Calculated properties

Compound, Symmetry, Case, Theory, Remark, Result
intermetallic LaPdGa, "P-6m2, no. 187", -, TPSS, -, "near-Fermi-level density of states (DOS, window half-width ≈ 0.2 eV) 0.805 states/eV per atom; mean magnitude of the group velocity on the Fermi surface 4.370 10⁵ m/s"
LiCrV(PO4)2F2, P1, -, r²SCAN + SOC, -, spin contribution to the magnetization 0.28 T
zirconium triselenide, "P2_1/m, no. 11", -, optB88-vdW, -, ΔHf -1.10 eV atom⁻¹
Ag2HgGeSe4, "I-4, no. 82", -, evGW0 from r²SCAN, -, evGW0 direct band gap 0.73 eV
Ba4TiRuO8 (barium titanium ruthenium oxide), "Cmmm, no. 65", in the Sr4TiRuO8 lattice, HSE06, -, maximum atom-resolved spin moment 1.458 μ_B
lanarkite-type Pb2O(SeO4), -, conduction electrons, HSE06 + SOC, -, thermoelectric power at 300 K and a carrier density of 1e+18 cm⁻³ -480 uV/K; thermoelectric power at 300 K and a carrier density of 1e+19 cm⁻³ -284 uV/K; thermoelectric power at 300 K and a carrier density of 1e+20 cm⁻³ -108 uV/K; thermoelectric power at 300 K and a carrier density of 1e+21 cm⁻³ -26 uV/K
C4H8O8V, "Aea2, no. 41", -, r²SCAN+U+rVV10, -, n(V 3d) per atom summed over filled states 3.0; occupied V 3d band center relative to the valence band maximum -2.86 eV; n(H 1s) per atom summed over filled states 0.5; occupied H 1s band center relative to the valence band maximum -6.84 eV; n(C 2p) per atom summed over filled states 2.2; occupied C 2p band center relative to the valence band maximum -6.56 eV
intermetallic Hf4RhIr3, "I4/mmm, no. 139", -, r2SCAN, -, Vzz(Hf) -9.52 ×10²¹ V/m²; magnitude of the Hf quadrupole coupling constant 776 MHz; position of the highest-frequency peak in the hafnium NQR spectrum 156 MHz; Vzz(Rh) 0.96 ×10²¹ V/m²; η of the EFG at Rh 0.00
La2ScTe2S2, "I4/mmm, no. 139", -, r²SCAN+rVV10, -, mean imaginary part of the interband dielectric function from 800 to 2500 nm 3.1
Hg3Zn4S7, I-4m2, -, LDA, -, cell volume per atom 20.9 A^3/atom
K2CdGeTe4, "I-4, no. 82", -, r2SCAN, -, cell volume per atom 38.2 A^3/atom
zincblende Si0.5Ge0.5, -, "arsenic on the silicon site paired with hydrogen in an interstitial position, ordered arrangement of the alloy atoms", HSE06, As_Si–H_i can rearrange into a lower defect, metastable (2+/+) thermodynamic transition level above the valence band edge 0.40 eV; metastable (2+/+) thermodynamic transition level below the conduction band edge 0.70 eV
ScSe2 (scandium selenide), "C2/m, no. 12", -, r2SCAN, -, dν/dP of the highest-wavenumber mode 2.1 cm-1/GPa; mode Grüneisen parameter γ of the highest optical phonon 0.32; minimum of −∂ln ωi/∂ln V over modes with ωi ≥ 50 cm-1 -0.3; incompressibility 41 GPa
intermetallic Ba2CaBi2, "Cmc2_1, no. 36", vacant calcium site, r²SCAN+rVV10 with HSE06 band edges, -, (-/2-) thermodynamic transition level above the valence band edge 0.51 eV; (-/2-) thermodynamic transition level below the conduction band edge 0.85 eV
PbCeI6 (lead cerium iodide), "C2/c, no. 15", -, r²SCAN+rVV10, -, E_above_hull 37 meV/atom; crystal binding energy relative to isolated atoms 3.09 eV atom⁻¹; density 5.18 g/cm^3; energy of formation including the spin-orbit interaction -1.039 eV atom⁻¹
C12H11Cl3CoN6, P-1, at 2 GPa, PBEsol+DMFT, -, largest screened d-shell local moment in the paramagnetic phase 2.825 μ_B; largest instantaneous d-shell magnetic moment 2.859 μ_B
ordered Cd0.8Zn0.2Se, "R3m, no. 160", "vacant zinc site, at the chemical potential limit most favorable to the defect", r²SCAN+rVV10 with HSE06 band edges, -, "formation energy (charge +2, Fermi level at VBM) 1.26 eV; formation energy (charge +1, Fermi level at VBM) 2.22 eV; formation energy (charge 0, Fermi level at VBM) 1.83 eV; formation energy (charge -1, Fermi level at VBM) 2.17 eV; formation energy (charge -2, Fermi level at VBM) 3.01 eV"
MgAs2P2, "P4_12_12, no. 92", temperature: 300, r²SCAN+rVV10, -, "largest principal value of the r2SCAN BTE lattice thermal conductivity tensor at 300 K 6.37 W m⁻¹ K⁻¹; r2SCAN-BTE orientationally averaged lattice thermal conductivity at 300 K in the isotopically pure limit 6.37 W m⁻¹ K⁻¹; four-phonon scattering fraction for heat-carrying modes at 300 K from the Boltzmann transport equation with r2SCAN 4.1 %; mean free path above which phonons carry half of the heat at 300 K (Boltzmann transport, r²SCAN) 95.6 nm; phononic thermal conductivity κph parallel to the crystallographic a axis at 300 K from the BTE at the r2SCAN level 6.37 W m⁻¹ K⁻¹; lattice thermal conductivity along the b axis at 300 K (BTE, r2SCAN) 6.37 W m⁻¹ K⁻¹"
Li2TiTeO6, "R3, no. 146", -, MACE-MPA-0 (machine-learned potential), -, ΔHf -2.16 eV atom⁻¹
CsRb2TlAt4, Pmm2, -, HSE06, -, calculated smallest direct gap 3.20 eV
Sr2La2O5 (strontium lanthanum oxide), "Cmce, no. 64", holes, HSE06 + SOC, -, maximum S²σ/τ at 300 K 10 ×10¹⁰ W/(m K² s); maximum S²σ/τ at 600 K 22 ×10¹⁰ W/(m K² s); maximum S²σ/τ at 900 K 27 ×10¹⁰ W/(m K² s)
silver titanium phosphate, "R-3c, no. 167", -, r2SCAN, -, Vzz(Ag) -5.16 ×10²¹ V/m²; η of the EFG at Ag 0.00; Vzz(Ti) 0.178 ×10²¹ V/m²; η of the EFG at Ti 0.00; magnitude of the Ti quadrupole coupling constant 1.07 MHz; position of the highest-frequency peak in the titanium NQR spectrum 0.228 MHz
HfZrSe4, C2/m, -, rVV10, -, ΔHf -1.30 eV atom⁻¹
SrTm2O4 (strontium thulium oxide), "Pnma, no. 62", for T = 600 K, r2SCAN, -, "median vg (heat carriers, lowest-κ direction) 2.1 km/s; τ_median of heat carriers along the axis of smallest κ 9.1 ps"